At the DFT (r2SCAN) level, RhNiRbF6 [#74] shows a net moment per formula unit of 0.00 μB.